Simulation summary

KTlO2 (R-3m) | r2SCAN+rVV10 | calculated direct gap Eg^dir 1.44 eV
Y(OH)3 (Pmn21) | r2SCAN+rVV10 | magnetization M 0.0 μ_B/atom
Nb5N7 (Immm) | DFT (r2SCAN) | magnetization M 0.0 μ_B/atom
PHI2 (P-1) | hybrid DFT (HSE06) | calculated energy band gap 2.6 eV